Computed values

monoclinic Ba6As2PN [P21/c, monoclinic] | r2SCAN+rVV10 | electrons per atom (filled shells, P 3p) 4.8 | band centre from the valence band top (filled shells, P 3p) -0.84 eV | electrons per atom (filled shells, N 2p) 4.8 | band centre from the valence band top (filled shells, N 2p) -0.80 eV
monoclinic C2H2CdClN3 [C2/c, monoclinic] | r2SCAN+rVV10 | electrons per atom (filled shells, H 1s) 0.7 | band centre from the valence band top (filled shells, H 1s) -6.11 eV | electrons per atom (filled shells, Cl 3p) 5.7 | band centre from the valence band top (filled shells, Cl 3p) -1.64 eV
orthorhombic Zr3CBi [Cmcm, orthorhombic] | r2SCAN | electrons per atom (filled shells, Zr 4d) 3.0 | band centre from the Fermi level (filled shells, Zr 4d) -2.21 eV | electrons per atom (filled shells, C 2p) 3.3 | band centre from the Fermi level (filled shells, C 2p) -3.24 eV | electrons per atom (filled shells, Bi 6s) 1.6 | band centre from the Fermi level (filled shells, Bi 6s) -11.85 eV
orthorhombic Rb5YO4 [Pmmn, orthorhombic] | r2SCAN+rVV10 | electrons per atom (filled shells, Rb 4p) 6.0 | band centre from the valence band top (filled shells, Rb 4p) -10.50 eV | electrons per atom (filled shells, Y 4d) 1.5 | band centre from the valence band top (filled shells, Y 4d) -0.96 eV | electrons per atom (filled shells, O 2p) 5.2 | band centre from the valence band top (filled shells, O 2p) -0.61 eV
cubic VCoNiAl [F-43m, cubic] | r2SCAN | electrons per atom (filled shells, V 3d) 4.0 | band centre from the Fermi level (filled shells, V 3d) -2.25 eV | electrons per atom (filled shells, Co 3d) 7.9 | band centre from the Fermi level (filled shells, Co 3d) -2.64 eV | electrons per atom (filled shells, Ni 3d) 8.8 | band centre from the Fermi level (filled shells, Ni 3d) -3.07 eV
cubic Li4CeCu3F12 [Im-3, cubic] | r2SCAN+U | electrons per atom (filled shells, F 2p) 5.7 | band centre from the Fermi level (filled shells, F 2p) -5.76 eV
cubic double perovskite Sr2GaSbO6 | r2SCAN | electrons per atom (filled shells, Ga 4s) 0.4 | band centre from the valence band top (filled shells, Ga 4s) -6.77 eV | electrons per atom (filled shells, Ga 4p) 0.8 | band centre from the valence band top (filled shells, Ga 4p) -4.25 eV | electrons per atom (filled shells, Sb 5s) 0.6 | band centre from the valence band top (filled shells, Sb 5s) -8.22 eV
monoclinic C9H13NOS2 [P21/m, monoclinic] | r2SCAN+rVV10 | electrons per atom (filled shells, C 2p) 2.8 | band centre from the valence band top (filled shells, C 2p) -4.56 eV | electrons per atom (filled shells, H 1s) 0.7 | band centre from the valence band top (filled shells, H 1s) -4.53 eV | electrons per atom (filled shells, O 2p) 4.5 | band centre from the valence band top (filled shells, O 2p) -3.62 eV